Simulation summary

Cu2CdSiS4 in Pmn21; r2SCAN; unit cell volume: 305.8 Å³; number of atoms in the cell: 16; volume per atom: 19.11 Å³